Calculated properties

crystal & symmetry & method & remark & result \\
\hline
Co$_3$S$_4$ & Fd$\bar{3}$m, no. 227 & RPBE & - & cell volume V 845.0 Å³; number of formula units Z 8 \\
InScN$_2$ & P4/mmm, no. 123 & PET-MAD-S 1.6 (machine-learned potential) & - & unit cell volume 47.93 Å³; number of atoms in the cell 4; volume per atom 11.98 Å³ \\
In$_2$GaAlP$_4$ & P$\bar{4}$m2, no. 115 & GGA-PBEsol & - & cell volume V (8 atoms) 181.5 Å³ \\
Li$_7$BiO$_6$ & R3, no. 146 & PET-OMat-S (machine-learned potential) & - & conventional cell volume (hexagonal axes) 427.6 Å³; number of formula units Z 3 \\
MgZn$_2$V$_2$O$_8$ & C2/m, no. 12 & PET-OMAD-S+D3(BJ) (machine-learned potential) & - & cell volume V 279.4 Å³; number of atoms in the cell 26; volume per atom 10.75 Å³ \\
Pt5Tl & Cmmm & GGA-PBEsol & - & unit cell volume (Z = 2) 191.6 Å³; volume per atom 15.96 Å³ \\
Fe$_2$NiAl$_3$ & P2/m, no. 10 & r²SCAN & - & unit cell volume 72.90 Å³; number of formula units Z 1 \\
Mg$_2$Au$_3$Ag$_4$ & C2/m, no. 12 & SevenNet-0 (machine-learned potential) & - & cell volume V 324.9 Å³; number of formula units Z 2 \\
Ga4BiAs3 & P-43m & r²SCAN+rVV10 & - & volume of the unit cell (8 atoms) 196.6 Å³ \\
Cs2LiBiCl6 & Fm-3m & PET-OMat-S+D3(BJ) (machine-learned potential) & - & volume of the unit cell 1178 Å³; number of atoms in the cell 40 \\
Co$_2$GeSi & P2$_1$/m, no. 11 & GGA-PBE & doubtful & volume of the unit cell 100.3 Å³; number of formula units Z 2 \\
Pb$_7$SnS$_6$Se$_2$ & P2/m, no. 10 & r²SCAN & - & unit cell volume (16 atoms) 433.7 Å³ \\